{"compound": "Tl2PdF4", "space_group": "I4/mmm", "method": "r²SCAN shifted to the HSE06 gap", "refractive index at long wavelengths": 1.99, "electronic permittivity": 3.94, "refractive index at 589 nm": 2.08, "birefringence at long wavelengths": 0.103, "birefringence at 589 nm": 0.167, "Abbe number": 12}
{"compound": "tricalcium diarsenide (Ca3As2)", "space_group": "R-3c", "method": "r²SCAN+rVV10 shifted to the HSE06 gap", "refractive index at long wavelengths": 2.65, "electronic permittivity": 7.02, "refractive index at 589 nm": 3.25, "birefringence at long wavelengths": 0.100, "birefringence at 589 nm": 0.293, "onset of direct absorption at 1 per μm [eV]": 1.96}
{"compound": "Ba3Ta2S8", "space_group": "P2/m", "method": "r²SCAN+rVV10 shifted to the HSE06 gap", "refractive index at long wavelengths": 2.76, "electronic permittivity": 7.62, "refractive index at 589 nm": 3.33, "birefringence at long wavelengths": 0.036, "birefringence at 589 nm": 0.095, "onset of direct absorption at 1 per μm [eV]": 1.71}
{"compound": "K2Nd(NO3)5·2H2O", "space_group": "Fdd2", "method": "r²SCAN shifted to the HSE06 gap", "refractive index at long wavelengths": 1.59, "electronic permittivity": 2.53, "refractive index at 589 nm": 1.61, "birefringence at long wavelengths": 0.087, "birefringence at 589 nm": 0.093, "Abbe number": 42}
{"compound": "Ca4P2Te", "space_group": "I-42d", "method": "r²SCAN+rVV10 shifted to the HSE06 gap", "refractive index at long wavelengths": 2.72, "electronic permittivity": 7.40, "refractive index at 589 nm": 3.09, "birefringence at long wavelengths": 0.017, "birefringence at 589 nm": 0.032, "onset of direct absorption at 1 per μm [eV]": 2.52}
{"compound": "germanium(IV) sulfate (Ge(SO4)2)", "space_group": "C2/c", "method": "r²SCAN+rVV10 shifted to the HSE06 gap", "refractive index at long wavelengths": 1.63, "electronic permittivity": 2.66, "refractive index at 589 nm": 1.64, "birefringence at long wavelengths": 0.067, "birefringence at 589 nm": 0.071, "Abbe number": 69}
{"compound": "CaAcBiTe", "space_group": "R3m", "method": "r²SCAN+rVV10 shifted to the HSE06 gap", "refractive index at long wavelengths": 3.08, "electronic permittivity": 9.51, "refractive index at 589 nm": 3.56, "birefringence at long wavelengths": 0.059, "birefringence at 589 nm": 0.006, "onset of direct absorption at 1 per μm [eV]": 1.45}
{"compound": "V4O5F7", "space_group": "P1", "method": "r²SCAN+U shifted to the HSE06 gap", "refractive index at long wavelengths": 2.04, "electronic permittivity": 4.15, "refractive index at 589 nm": 2.17, "birefringence at long wavelengths": 0.369, "birefringence at 589 nm": 0.458, "onset of direct absorption at 1 per μm [eV]": 2.78}
{"compound": "Mg2TaVO6", "space_group": "P21/m", "method": "r²SCAN+U shifted to the HSE06 gap", "refractive index at long wavelengths": 2.06, "electronic permittivity": 4.26, "refractive index at 589 nm": 2.12, "birefringence at long wavelengths": 0.065, "birefringence at 589 nm": 0.082, "Abbe number": 23}
{"compound": "LiMnVF6", "space_group": "P42nm", "method": "r²SCAN+U shifted to the HSE06 gap", "refractive index at long wavelengths": 1.51, "electronic permittivity": 2.28, "refractive index at 589 nm": 1.52, "birefringence at long wavelengths": 0.019, "birefringence at 589 nm": 0.019, "Abbe number": 63}
{"compound": "Ca2Ag3TaO6", "space_group": "C2/m", "method": "r²SCAN shifted to the HSE06 gap", "refractive index at long wavelengths": 2.13, "electronic permittivity": 4.55, "refractive index at 589 nm": 2.22, "birefringence at long wavelengths": 0.014, "birefringence at 589 nm": 0.027, "Abbe number": 17}
{"compound": "C19H14Cl2N2O", "space_group": "P-1", "method": "r²SCAN+rVV10 shifted to the HSE06 gap", "refractive index at long wavelengths": 1.93, "electronic permittivity": 3.73, "refractive index at 589 nm": 2.10, "birefringence at long wavelengths": 0.475, "birefringence at 589 nm": 0.745, "onset of direct absorption at 1 per μm [eV]": 2.60}
{"compound": "K2MgSiO4", "space_group": "Pca21", "method": "r²SCAN shifted to the HSE06 gap", "refractive index at long wavelengths": 1.58, "electronic permittivity": 2.48, "refractive index at 589 nm": 1.59, "birefringence at long wavelengths": 0.000, "birefringence at 589 nm": 0.000, "Abbe number": 64}
{"compound": "CsTl2AlF6", "space_group": "R-3m", "method": "r²SCAN shifted to the HSE06 gap", "refractive index at long wavelengths": 1.63, "electronic permittivity": 2.66, "refractive index at 589 nm": 1.66, "birefringence at long wavelengths": 0.006, "birefringence at 589 nm": 0.005, "Abbe number": 37}
{"compound": "MgV2O2F6", "space_group": "C2", "method": "r²SCAN+U shifted to the HSE06 gap", "refractive index at long wavelengths": 1.74, "electronic permittivity": 3.02, "refractive index at 589 nm": 1.80, "birefringence at long wavelengths": 0.277, "birefringence at 589 nm": 0.339, "Abbe number": 14}
{"compound": "Rb3CuMg2Cl9", "space_group": "C2/m", "method": "r²SCAN+rVV10 shifted to the HSE06 gap", "refractive index at long wavelengths": 1.74, "electronic permittivity": 3.02, "refractive index at 589 nm": 1.80, "birefringence at long wavelengths": 0.052, "birefringence at 589 nm": 0.078, "onset of direct absorption at 1 per μm [eV]": 2.71}
{"compound": "Tl2OsBr6", "space_group": "I4/mmm", "method": "r²SCAN+rVV10 shifted to the HSE06 gap", "refractive index at long wavelengths": 2.36, "electronic permittivity": 5.57, "refractive index at 589 nm": 2.62, "birefringence at long wavelengths": 0.146, "birefringence at 589 nm": 0.221, "onset of direct absorption at 1 per μm [eV]": 1.57}
{"compound": "TmTiO3Cl", "space_group": "C2/m", "method": "r²SCAN shifted to the HSE06 gap", "refractive index at long wavelengths": 2.02, "electronic permittivity": 4.07, "refractive index at 589 nm": 2.06, "birefringence at long wavelengths": 0.062, "birefringence at 589 nm": 0.070, "Abbe number": 32}
{"compound": "K2Co2PtO6", "space_group": "C2/m", "method": "r²SCAN+U shifted to the HSE06 gap", "refractive index at long wavelengths": 2.15, "electronic permittivity": 4.60, "refractive index at 589 nm": 2.23, "birefringence at long wavelengths": 0.280, "birefringence at 589 nm": 0.322, "Abbe number": 19}
{"compound": "C16H18RuS2", "space_group": "P-1", "method": "r²SCAN+rVV10 shifted to the HSE06 gap", "refractive index at long wavelengths": 1.96, "electronic permittivity": 3.83, "refractive index at 589 nm": 2.04, "birefringence at long wavelengths": 0.214, "birefringence at 589 nm": 0.250, "Abbe number": 14}
{"compound": "Fr3CuF6", "space_group": "P-1", "method": "r²SCAN shifted to the HSE06 gap", "refractive index at long wavelengths": 1.63, "electronic permittivity": 2.65, "refractive index at 589 nm": 1.66, "birefringence at long wavelengths": 0.001, "birefringence at 589 nm": 0.001, "Abbe number": 28}
{"compound": "LiBaAlF6", "space_group": "P21/c", "method": "r²SCAN shifted to the HSE06 gap", "refractive index at long wavelengths": 1.44, "electronic permittivity": 2.09, "refractive index at 589 nm": 1.45, "birefringence at long wavelengths": 0.010, "birefringence at 589 nm": 0.010, "Abbe number": 110}
{"compound": "K2UGeS4", "space_group": "P2/m", "method": "r²SCAN+rVV10 shifted to the HSE06 gap", "refractive index at long wavelengths": 2.36, "electronic permittivity": 5.57, "refractive index at 589 nm": 2.51, "birefringence at long wavelengths": 0.284, "birefringence at 589 nm": 0.431, "onset of direct absorption at 1 per μm [eV]": 2.63}
{"compound": "C12H28N12O2", "space_group": "P-1", "method": "r²SCAN+rVV10 shifted to the HSE06 gap", "refractive index at long wavelengths": 1.68, "electronic permittivity": 2.82, "refractive index at 589 nm": 1.72, "birefringence at long wavelengths": 0.320, "birefringence at 589 nm": 0.398, "Abbe number": 19}
{"compound": "Mg2Al2Te5", "space_group": "P-3m1", "method": "r²SCAN+rVV10 shifted to the HSE06 gap", "refractive index at long wavelengths": 2.70, "electronic permittivity": 7.30, "refractive index at 589 nm": 2.99, "birefringence at long wavelengths": 0.145, "birefringence at 589 nm": 0.295, "onset of direct absorption at 1 per μm [eV]": 2.27}
{"compound": "tungstia (WO3)", "space_group": "Pm-3m", "measured": "WO3 (P21/c): refractive index 2.5 (single crystal, 298 K, mean of principal indices, modified Chaulnes method), electronic permittivity 5 (300 K)", "method": "r²SCAN shifted to the HSE06 gap", "refractive index at long wavelengths": 2.59, "electronic permittivity": 6.72, "refractive index at 589 nm": 2.92, "onset of direct absorption at 1 per μm [eV]": 2.81, "calculated onset above band gap [eV]": 1.10, "onset of direct absorption at 10 per μm [eV]": 2.85}
{"compound": "Na2Pb2Ge2O7", "space_group": "P-3", "method": "r²SCAN shifted to the HSE06 gap", "refractive index at long wavelengths": 1.94, "electronic permittivity": 3.78, "refractive index at 589 nm": 2.01, "birefringence at long wavelengths": 0.064, "birefringence at 589 nm": 0.081, "Abbe number": 21}
{"compound": "HfV2MoO6", "space_group": "R3", "method": "r²SCAN+U shifted to the HSE06 gap", "refractive index at long wavelengths": 2.34, "electronic permittivity": 5.50, "refractive index at 589 nm": 3.28, "birefringence at long wavelengths": 0.017, "birefringence at 589 nm": 0.433, "onset of direct absorption at 1 per μm [eV]": 2.07}
{"compound": "Tl4Dy3ErS8", "space_group": "R-3m", "method": "r²SCAN+rVV10 shifted to the HSE06 gap", "refractive index at long wavelengths": 2.58, "electronic permittivity": 6.68, "refractive index at 589 nm": 2.76, "birefringence at long wavelengths": 0.081, "birefringence at 589 nm": 0.101, "onset of direct absorption at 1 per μm [eV]": 3.27}
{"compound": "Mg14NiMnO16", "space_group": "Pmmm", "method": "r²SCAN+U shifted to the HSE06 gap", "refractive index at long wavelengths": 1.74, "electronic permittivity": 3.04, "refractive index at 589 nm": 1.76, "birefringence at long wavelengths": 0.038, "birefringence at 589 nm": 0.050, "Abbe number": 45}
{"compound": "Y2BiRuO8", "space_group": "Cmmm", "method": "r²SCAN shifted to the HSE06 gap", "refractive index at long wavelengths": 2.53, "electronic permittivity": 6.39, "refractive index at 589 nm": 2.84, "birefringence at long wavelengths": 0.697, "birefringence at 589 nm": 1.069, "onset of direct absorption at 1 per μm [eV]": 1.69}
{"compound": "MgGaO(BO3)", "space_group": "Pnma", "method": "r²SCAN shifted to the HSE06 gap", "refractive index at long wavelengths": 1.73, "electronic permittivity": 3.00, "refractive index at 589 nm": 1.75, "birefringence at long wavelengths": 0.043, "birefringence at 589 nm": 0.045, "Abbe number": 65}